Calculations on tetragonal LaIrP (I4_1md) with HSE06 yield a volume of the unit cell of 244.7 Å³ and a number of atoms in the cell of 12.
With r²SCAN, we obtain for orthorhombic LiCaBr3Cl2 (Pnma) a volume of the unit cell (Z = 4) of 793.2 Å³.
With PBEsol, we obtain for hexagonal CsRbNi2Cl6 (P-6m2) a volume of the unit cell of 246.7 Å³ and a number of formula units Z of 1.
Calculations on monoclinic Lu2Ge2O7 (C2/m) with HSE06 yield a volume of the unit cell (22 atoms) of 300.5 Å³.
Calculations on NaAgSiF6 (C2/m) with r²SCAN yield a volume of the unit cell (36 atoms) of 488.2 Å³ and a volume per atom of 13.56 Å³.
Calculations on orthorhombic Ti3Mo (Immm) with AM05 yield a volume of the unit cell (8 atoms) of 128.2 Å³ and a volume per atom of 16.03 Å³.
Calculations on NbTcS2Br2 (Imm2) with r²SCAN yield a volume of the unit cell (24 atoms) of 514.1 Å³ and a volume per atom of 21.42 Å³.
With r²SCAN, we obtain for monoclinic CoPdPt3 (C2/m) a volume of the unit cell of 291.8 Å³ and a number of formula units Z of 4.
With PET-OMat-S+D3(BJ) (machine-learned potential), we obtain for tetragonal VPO5 (P4/nmm) a volume of the unit cell (14 atoms) of 165.5 Å³.
With vdW-DF3-opt1, we obtain for HgSe (P63/mmc) a volume of the unit cell (Z = 2) of 113.9 Å³.
Calculations on Ba2FeTaO6 (P4/mmm) with PBEsol (remark: not the ground state) yield a volume of the unit cell (10 atoms) of 131.2 Å³.
With LDA, we obtain for cubic Mn (Im-3m) a volume of the unit cell (2 atoms) of 20.29 Å³.
With r²SCAN, we obtain for trigonal InGa2Al3N6 (P3m1) a volume of the unit cell (Z = 1) of 138.7 Å³.
With optB88-vdW, we obtain for hexagonal VCo3 (P6_3/mmc) a volume of the unit cell of 258.0 Å³, a number of atoms in the cell of 24 and a volume per atom of 10.75 Å³.
Calculations on trigonal InBN2 (P3m1) with r²SCAN yield a volume of the unit cell (Z = 4) of 168.2 Å³.
Calculations on simple cubic As with rSCAN yield a volume of the unit cell (1 atom) of 19.99 Å³.
Calculations on tetragonal LiCu2NbSe4 (I-4) with r²SCAN+rVV10 yield a volume of the unit cell of 356.3 Å³ and a number of atoms in the cell of 16.
Calculations on tetragonal YSc2N3 (I4/mmm) with rev-vdW-DF2 yield a volume of the unit cell (Z = 2) of 151.0 Å³.
Calculations on ilmenite-type LiTaO3 (R-3) with r²SCAN yield a volume of the unit cell (hexagonal axes) of 335.7 Å³ and a number of atoms in the cell of 30.
With r²SCAN, we obtain for 6H-B Ba3NiSb2O9 a volume of the unit cell of 417.6 Å³ and a number of formula units Z of 2.
With r²SCAN, we obtain for monoclinic MnIrTe4 (P2/m) a volume of the unit cell of 153.8 Å³ and a number of formula units Z of 1.
Calculations on orthorhombic MgTiO3 (Cmcm) with HSE06 yield a volume of the unit cell of 192.0 Å³ and a number of formula units Z of 4.
Calculations on hexagonal Zr3CoNiPdAl3 (P-6) with r²SCAN yield a volume of the unit cell (9 atoms) of 147.4 Å³ and a volume per atom of 16.38 Å³.
With HSE06, we obtain for cubic BaSr2Mg (Fm-3m) a volume of the unit cell of 738.3 Å³ and a number of atoms in the cell of 16.